mercury beryllium telluride HgBeTe2 in Pna21, No. 33
functional: r2SCAN+rVV10 shifted to the HSE06 gap
na(589 nm): 3.35
b-axis refractive index at 589 nm: 3.58
RI at 589 nm (along c): 3.55

H1 I1 Se1 Sr1 in P63mc, No. 186
functional: r2SCAN+rVV10 shifted to the HSE06 gap
ordinary-ray index of refraction at a wavelength of 589 nm: 1.96
RI at 589 nm (along c): 1.95